Computed values

Formula & Symmetry & System & Functional & Result \\
\hline
chalcopyrite cadmium tin diphosphide & I-42d & -3% biaxial strain in the (001) plane & GGA-PBEsol & ΔE vs. the undeformed cell 13.97 meV per atom; average in-plane stress (σxx + σyy)/2 (tensile > 0) -2.718 GPa \\
ordered NbNiSi0.25Ge0.75 & I4mm & +0.75% uniaxial strain along [110] & SevenNet-0 (machine-learned potential) & ΔE vs. the undeformed cell 0.146 meV per atom; longitudinal stress in uniaxial tension (+) or compression (−) 0.439 GPa \\
HRhS2 & Pmn21 & +1.6% biaxial strain in the (010) plane, other dimensions held & rev-vdW-DF2 & ΔE vs. the undeformed cell 4.729 meV per atom; average in-plane stress (σxx + σyy)/2 (tensile > 0) 2.911 GPa \\
CrRh3 & Pm-3m & +1.2% uniaxial strain along [111] & SevenNet-0 (machine-learned potential) & ΔE vs. the undeformed cell 1.604 meV per atom; longitudinal stress in uniaxial tension (+) or compression (−) 3.095 GPa \\
ZnCd2BeTe4 & R3m & +3% biaxial strain in the (0001) plane & GGA-PBEsol & ΔE vs. the undeformed cell 12.78 meV per atom; average in-plane stress (σxx + σyy)/2 (tensile > 0) 2.241 GPa \\
ordered Mg0.4Zn0.6S0.2Te0.8 & R3m & +0.5% biaxial strain in the (11-20) plane & r²SCAN & ΔE vs. the undeformed cell 0.404 meV per atom; average in-plane stress (σxx + σyy)/2 (tensile > 0) 0.454 GPa \\
In4Al2Sb3As3 & P-4m2 & +2.4% biaxial strain in the (001) plane & GGA-PBEsol & ΔE vs. the undeformed cell 7.151 meV per atom; average in-plane stress (σxx + σyy)/2 (tensile > 0) 1.559 GPa \\
BaTiO3 & Amm2 & +3% shear strain between [010] and [001] & MACE-MPA-0 (machine-learned potential) & ΔE vs. the undeformed cell 0.640 meV per atom; shear stress τ 0.509 GPa \\